{"compound": "ScInS3", "space_group": "Cmc21", "system": "Sn on In's site", "method": "r2SCAN+rVV10 with HSE06 band edges", "(+/−) CTL above the VBM [eV]": 1.65, "(+/−) CTL below the CBM [eV]": 1.02}
{"compound": "melt-quenched amorphous Al50N50", "system": "interstitial C, site-averaged", "method": "DFT-HSE06", "remark": "this method failed its lab check in oxides; a learned potential made the glass", "(0/3−) CTL above the VBM [eV]": 2.85, "(0/3−) CTL below the CBM [eV]": 0.66}
{"compound": "MgZnSe2", "space_group": "P-4m2", "system": "antisite Se on the Zn sublattice", "method": "r2SCAN+rVV10 with HSE06 band edges", "(2+/+) CTL above the VBM [eV]": 0.35, "(2+/+) CTL below the CBM [eV]": 2.59, "(+/0) CTL above the VBM [eV]": 0.79, "(+/0) CTL below the CBM [eV]": 2.15, "(0/−) CTL above the VBM [eV]": 1.90, "(0/−) CTL below the CBM [eV]": 1.04}
{"compound": "monoclinic hafnium(IV) oxide", "system": "defect pair of a F substitutional on O and an In substitutional on Hf", "method": "DFT-HSE06", "(+/0) CTL above the VBM [eV]": 0.32, "(+/0) CTL below the CBM [eV]": 5.36, "(0/2−) CTL above the VBM [eV]": 5.24, "(0/2−) CTL below the CBM [eV]": 0.44}
{"compound": "diamond cubic elemental silicon", "system": "substitutional Ba impurity", "method": "r2SCAN with HSE06 band edges", "(2+/+) CTL above the VBM [eV]": 0.03, "(2+/+) CTL below the CBM [eV]": 1.11}
{"compound": "alpha-diarsenic tritelluride", "space_group": "C2/m", "system": "Ni substitutional on As, 4i position, fractional coordinates 0.29, 0, 0.86", "method": "r2SCAN+rVV10 with HSE06 band edges", "(+/0) CTL above the VBM [eV]": 0.29, "(+/0) CTL below the CBM [eV]": 0.47, "(0/−) CTL above the VBM [eV]": 0.42, "(0/−) CTL below the CBM [eV]": 0.34}
{"compound": "CaY2ZrO6", "space_group": "R3", "system": "Y vacancy, site 3a at 0 0 0.72", "method": "DFT-HSE06", "(+/0) CTL above the VBM [eV]": 1.21, "(+/0) CTL below the CBM [eV]": 5.02}
{"compound": "Zn3Te2Se", "space_group": "Cc", "system": "N substitutional on Se", "method": "r2SCAN+rVV10 with HSE06 band edges", "(0/−) CTL above the VBM [eV]": 0.06, "(0/−) CTL below the CBM [eV]": 2.17}
{"compound": "cadmium germanium nitride (CdGeN2)", "space_group": "I-42d", "system": "interstitial H", "method": "r2SCAN with HSE06 band edges", "(+/0) CTL above the VBM [eV]": 2.01, "(+/0) CTL below the CBM [eV]": 0.02}
{"compound": "Au(SeO3)Cl", "space_group": "P-1", "system": "native Au interstitial", "method": "r2SCAN+rVV10 with HSE06 band edges", "remark": "further charges may be stable", "(2+/+) CTL above the VBM [eV]": 0.17, "(2+/+) CTL below the CBM [eV]": 2.58}
{"compound": "IrSbP", "space_group": "P2_1/c", "system": "Se substitutional on P", "method": "DFT-HSE06", "remark": "further charges may be stable", "(+/−) CTL above the VBM [eV]": 0.90, "(+/−) CTL below the CBM [eV]": 0.56}
{"compound": "dicalcium stannate (Ca2SnO4)", "space_group": "Imma", "system": "La substitutional on Ca, reduced coordinates (0, 0.25, 0.61), position 4e", "method": "DFT-HSE06", "(+/0) CTL above the VBM [eV]": 3.68, "(+/0) CTL below the CBM [eV]": 0.06}
{"compound": "MgCdSe2", "space_group": "P3m1", "system": "Cd on Se's site, site 1a at 0 0 0.63", "method": "DD-RSH-CAM", "(2+/+) CTL above the VBM [eV]": 2.28, "(2+/+) CTL below the CBM [eV]": 0.81, "(+/0) CTL above the VBM [eV]": 2.37, "(+/0) CTL below the CBM [eV]": 0.72}
{"compound": "Bi2GeS4", "space_group": "R-3m", "system": "vacant Bi site", "method": "DFT-HSE06", "remark": "By its imaginary polar vibration the perfect crystal would distort at 0 K, and these numbers are for the undistorted form", "(3+/3−) CTL above the VBM [eV]": 0.46, "(3+/3−) CTL below the CBM [eV]": 0.76}
{"compound": "barium tetrafluoroborate (Ba(BF4)2)", "space_group": "C2/m", "system": "Na substitutional on Ba", "method": "r2SCAN with HSE06 band edges", "remark": "further charges may be stable", "(0/−) CTL above the VBM [eV]": 3.17, "(0/−) CTL below the CBM [eV]": 7.46}
{"compound": "BaSiO3", "space_group": "R-3m", "system": "Si vacancy, site 6c at 0 0 0.38", "method": "r2SCAN with HSE06 band edges", "(2+/0) CTL above the VBM [eV]": 0.22, "(2+/0) CTL below the CBM [eV]": 5.09, "(0/2−) CTL above the VBM [eV]": 0.61, "(0/2−) CTL below the CBM [eV]": 4.70, "(2−/3−) CTL above the VBM [eV]": 1.40, "(2−/3−) CTL below the CBM [eV]": 3.91}
{"compound": "CaP2O6", "space_group": "Cc", "system": "N on O's site, site 4a at 0.11 0.1 0.54", "method": "DFT-HSE06", "(0/−) CTL above the VBM [eV]": 2.52, "(0/−) CTL below the CBM [eV]": 5.17}
{"compound": "CuScS2", "space_group": "P3m1", "system": "native Sc interstitial", "method": "r2SCAN with HSE06 band edges", "remark": "further charges may be stable", "(3+/2+) CTL above the VBM [eV]": 1.01, "(3+/2+) CTL below the CBM [eV]": 0.88, "(2+/+) CTL above the VBM [eV]": 1.68, "(2+/+) CTL below the CBM [eV]": 0.21}
{"compound": "barium tungsten oxide-II", "system": "C substitutional on O, reduced coordinates (0.22, 0.73, 0.55), position 4e", "method": "r2SCAN with HSE06 band edges", "remark": "further charges may be stable", "(0/2−) CTL above the VBM [eV]": 3.53, "(0/2−) CTL below the CBM [eV]": 1.61}
{"compound": "CaLaGa3S7", "space_group": "P2_1", "system": "N substitutional on S, Wyckoff position 2a (0.3, 0.62, 0.73)", "method": "DD-RSH-CAM", "remark": "further charges may be stable", "(+/0) CTL above the VBM [eV]": 0.68, "(+/0) CTL below the CBM [eV]": 3.27, "(0/−) CTL above the VBM [eV]": 0.81, "(0/−) CTL below the CBM [eV]": 3.14}
{"compound": "rhombohedral Bi2Te3", "space_group": "R-3m", "system": "interstitial Bi", "method": "DD-RSH-CAM", "(3+/+) CTL above the VBM [eV]": 0.65, "(3+/+) CTL below the CBM [eV]": 0.07}
{"compound": "Ga2S3", "space_group": "Imm2", "system": "Sn on Ga's site", "method": "DFT-HSE06", "remark": "further charges may be stable", "(+/−) CTL above the VBM [eV]": 1.52, "(+/−) CTL below the CBM [eV]": 1.07}
{"compound": "Ruddlesden–Popper Ba3Zr2O7", "system": "F substitutional on O, reduced coordinates (0, 0, 0.31), position 4e", "method": "DFT-HSE06", "(+/0) CTL above the VBM [eV]": 4.68, "(+/0) CTL below the CBM [eV]": 0.00}
{"compound": "In4As3P", "space_group": "P-43m", "system": "P vacancy", "method": "r2SCAN+rVV10 with HSE06 band edges", "remark": "further charges may be stable", "(+/−) CTL above the VBM [eV]": 0.64, "(+/−) CTL below the CBM [eV]": 0.01}